{"compound": "MnPtGe", "space_group": "P6̄2m", "method": "PBE", "unit-cell volume [Å³]": 139.5, "number of formula units Z": 3, "volume per atom [Å³]": 15.50}
{"compound": "rock-salt KBr", "space_group": "Fm-3m", "method": "r2SCAN", "cell volume [Å³]": 288.0, "number of atoms in the cell": 8}
{"compound": "YMo2SiC", "space_group": "Cmcm", "method": "r2SCAN", "conventional cell volume [Å³]": 322.2, "number of atoms in the cell": 20}
{"compound": "NaScW₂O₈", "space_group": "I4̄", "method": "r2SCAN0", "unit cell volume [Å³]": 274.1, "number of atoms in the cell": 24}
{"compound": "Fe4CoAl2", "space_group": "R-3m", "method": "MACE-MPA-0 (machine-learned potential)", "unit-cell volume (hexagonal axes, Z = 3) [Å³]": 250.5, "volume per atom [Å³]": 11.93}
{"compound": "Mg₂Cd₂S₂TeSe", "space_group": "P4/mmm", "method": "HSE06", "volume of the conventional unit cell [Å³]": 176.4, "number of formula units Z": 1, "volume per atom [Å³]": 22.05}
{"compound": "PrFe4P12", "space_group": "Im-3", "method": "r2SCAN+D3", "volume of the unit cell [Å³]": 466.8, "number of formula units Z": 2}
{"compound": "Mg₇Se₅Te₂", "space_group": "R3m", "method": "MACE-MPA-0 (machine-learned potential)", "cell volume V (hexagonal axes) [Å³]": 1220, "number of formula units Z": 3}
{"compound": "Sr₂ScTaO₆", "space_group": "C2/m", "method": "PBE", "conventional cell volume (20 atoms) [Å³]": 269.0, "volume per atom [Å³]": 13.45}
{"compound": "LaBrCl", "space_group": "P4/nmm", "method": "r2SCAN+rVV10", "unit cell volume [Å³]": 160.9, "number of formula units Z": 2}
{"compound": "GdCuBr", "space_group": "P3̄m1", "method": "r2SCAN+rVV10", "unit cell volume (Z = 2) [Å³]": 149.9}
{"compound": "CdCo7B16O32", "space_group": "C2", "method": "r2SCAN+U", "unit-cell volume (Z = 2) [Å³]": 901.6}
{"compound": "BiGaO₃", "space_group": "P4mm", "method": "r2SCAN+rVV10", "unit cell volume (5 atoms) [Å³]": 63.15}
{"compound": "K₂Pd₃Se₄", "space_group": "Fmmm", "method": "r2SCAN", "unit cell volume [Å³]": 933.8, "number of formula units Z": 4, "volume per atom [Å³]": 25.94}
{"compound": "Y2FeSn6", "space_group": "Cmmm", "method": "r2SCAN", "unit-cell volume [Å³]": 446.8, "number of atoms in the cell": 18}
{"compound": "CrRh₂Pb", "space_group": "I4/mmm", "method": "PET-OMat-S (machine-learned potential)", "conventional cell volume [Å³]": 129.3, "number of formula units Z": 2, "volume per atom [Å³]": 16.16}